{"formula": "vaterite-type gadolinium borate", "sg": "C2/c", "case": "(010) slab", "xc": "r²SCAN", "E_vac − E_VBM [eV]": 6.24}
{"formula": "trigonal Hf2ON2", "sg": "P-3c1", "case": "(01-12) slab", "xc": "r²SCAN", "E_vac − E_VBM [eV]": 4.43}
{"formula": "trigonal Ba3SrNb2O9", "sg": "P-3m1", "case": "(0001) slab, terminated by half a layer of Sr over BaO3, from the bulk band edges", "xc": "HSE", "E_vac − E_VBM [eV]": 3.42}
{"formula": "triclinic Ca2BiMnO6", "sg": "P-1", "case": "(111) slab", "xc": "r²SCAN", "E_vac − E_VBM [eV]": 5.30}
{"formula": "monoclinic Sr9Cu2Zn4O14", "sg": "C2/m", "case": "(20-1) slab, terminated by O over O and Sr, from the bulk band edges", "xc": "r²SCAN", "E_vac − E_VBM [eV]": 4.65}
{"formula": "monoclinic Mg2NiBr6", "sg": "C2/m", "case": "two-dimensional (2D) nanosheet, 2 layers", "xc": "r2SCAN+rVV10", "E_vac − E_VBM [eV]": 7.01}
{"formula": "tetragonal CuScOSe", "sg": "P4/nmm", "case": "(001) slab, terminated by half a layer of Cu over Se, from the bulk band edges", "xc": "HSE", "E_vac − E_VBM [eV]": 5.56}
{"formula": "tetragonal silver phosphate", "sg": "I-42m", "case": "(112) slab, terminated by O over Ag3P, from the bulk band edges", "xc": "HSE", "E_vac − E_VBM [eV]": 7.30}
{"formula": "tetragonal Sr3SnS4", "sg": "I4/mmm", "case": "(101) slab, terminated by half a layer of SnS over SrS, from the bulk band edges", "xc": "HSE", "E_vac − E_VBM [eV]": 4.37}
{"formula": "monoclinic RbVF4·2H2O", "sg": "C2/c", "case": "(10-1) slab, terminated by H over FHO, from the bulk band edges", "xc": "HSE", "E_vac − E_VBM [eV]": 5.60}
{"formula": "orthorhombic Hg3STe2", "sg": "Imm2", "case": "(010) slab, 6.7 Å film", "xc": "GGA-PBEsol", "E_vac − E_VBM [eV]": 5.03}
{"formula": "tetragonal YScN2", "sg": "P4/mmm", "case": "(100) slab, terminated by half a layer of YN over ScN, from the bulk band edges", "xc": "HSE", "E_vac − E_VBM [eV]": 3.17}